We ran r2SCAN+rVV10 on the (111) surface of LaBi (Fm-3m) (ending in half a plane of La over Bi) and found that its work function is 2.00 eV.
We ran r2SCAN on the BaO3Ta (110) surface (Pm-3m, cubic) and found that its work function is 3.17 eV.
When the PdTa5 (101) surface (P4/mmm, tetragonal) (12.4 Å thick layer) is calculated with r2SCAN+rVV10, the work function is 3.76 eV.
We ran r2SCAN on the (211) surface of ThSi (Pnma) and found that its work function is 3.13 eV.
We ran r2SCAN+rVV10 on the AuTe3Y4 (010) surface (Cmmm, orthorhombic) (top layer Y2AuTe, then Y) and found that its work function is 3.62 eV.
When the (110) surface of Cu3AsS4 (I-42m) (ending in CuAsS2 over Cu2S2) is calculated with r2SCAN, the work function is 5.63 eV.
When the Ge2Mn5 (010) surface (Ibam, orthorhombic) (top layer Mn, then Mn and Ge) is calculated with r2SCAN, the work function is 4.06 eV.
When the Sc3Te (021) surface (Cmcm, orthorhombic) (top layer Sc, then ScTe) is calculated with r2SCAN, the work function is 3.44 eV.